| formula | space group | method | result |
|---|---|---|---|
| YAg6Ge2 | P4/mmm, No. 123 | DFT (r2SCAN) | unscreened Drude plasma energy 5.19 eV; minimum unscreened plasma energy over polarizations 4.79 eV; lowest plasmon frequency 10.60 eV; −ε′/ε″ (633 nm) 0.73; opaque-surface solar absorptance α_sol 32 %; luminous transmittance of a 10 nm thick film 36 % |
| Heusler Pd2TiSn | - | DFT (r2SCAN) | unscreened Drude plasma energy 3.75 eV; lowest plasmon frequency 13.27 eV; opaque-surface solar absorptance α_sol 51 %; luminous transmittance of a 10 nm thick film 23 %; mean imaginary dielectric constant ε₂ due to interband transitions at wavelengths of 800 to 2500 nm 22 |
| PdAu6Zn2 | C2/m, No. 12 | DFT (r2SCAN) | unscreened Drude plasma energy 7.26 eV; minimum unscreened plasma energy over polarizations 5.80 eV; −ε′/ε″ (633 nm) 0.80; opaque-surface solar absorptance α_sol 25 %; luminous transmittance of a 10 nm thick film 30 %; spectral extent of optical hyperbolicity 0.00 eV |
| Sr3Ag4Zn4 | Immm, No. 71 | DFT (r2SCAN) | unscreened Drude plasma energy 4.75 eV; minimum unscreened plasma energy over polarizations 4.48 eV; lowest plasmon frequency 4.66 eV; spectral width of the transmission window above the plasmon 0.00 eV; −ε′/ε″ (633 nm) 1.4; opaque-surface solar absorptance α_sol 24 % |
| EuMnNH2 | P4/mmm | DFT (r2SCAN) | unscreened Drude plasma energy 1.94 eV; minimum unscreened plasma energy over polarizations 0.75 eV; lowest plasmon frequency 13.17 eV; opaque-surface solar absorptance α_sol 55 %; luminous transmittance of a 10 nm thick film 46 %; spectral extent of optical hyperbolicity 0.00 eV |
| Cu6TiVSe8 | P-4m2, No. 115 | DFT (r2SCAN) | unscreened Drude plasma energy 1.68 eV; lowest plasmon frequency 17.11 eV; opaque-surface solar absorptance α_sol 73 %; luminous transmittance of a 10 nm thick film 55 %; spectral extent of optical hyperbolicity 0.00 eV; mean imaginary dielectric constant ε₂ due to interband transitions at wavelengths of 800 to 2500 nm 1.2 |
| BaMgTl | P4/nmm | DFT (r2SCAN) | unscreened Drude plasma energy 3.25 eV; minimum unscreened plasma energy over polarizations 1.09 eV; lowest plasmon frequency 9.36 eV; opaque-surface solar absorptance α_sol 48 %; luminous transmittance of a 10 nm thick film 33 %; spectral extent of optical hyperbolicity 0.15 eV |
| CaPd2SbH | Cmcm, No. 63 | DFT (r2SCAN) | unscreened Drude plasma energy 4.00 eV; minimum unscreened plasma energy over polarizations 2.98 eV; lowest plasmon frequency 13.53 eV; opaque-surface solar absorptance α_sol 54 %; luminous transmittance of a 10 nm thick film 47 %; spectral extent of optical hyperbolicity 0.00 eV |